First-principles data

Compound	Symmetry	Theory	Remark	Result
TiV3O6	R3	SOGGA	doubtful	conventional cell volume (hexagonal axes, 30 atoms) 287.1 Å³
Co2CuTi3	P4/mmm	r2SCAN meta-GGA	-	conventional cell volume (Z = 1) 82.27 Å³
K2PdS2	Cmc21	r2SCAN meta-GGA	-	volume of the conventional unit cell (Z = 4) 498.2 Å³; volume per atom 24.91 Å³
Gd3FeIn	Pm-3m	PET-OMat-S (machine-learned potential)	-	unit cell volume (Z = 1) 138.1 Å³
2H-CdI2	P-3m1	rev-vdW-DF2	-	unit cell volume 107.9 Å³; number of formula units Z 1; volume per atom 35.96 Å³
Nb2S4Se2W	P3m1	rev-vdW-DF2	-	volume of the unit cell (Z = 1) 182.2 Å³; volume per atom 20.25 Å³
F2FeO2Sb	C2/c	r2SCAN meta-GGA	-	cell volume V 314.7 Å³; number of atoms in the cell 24
Np2SO	P4/mmm	DFT (PBEsol)	-	unit cell volume 67.57 Å³; number of atoms in the cell 4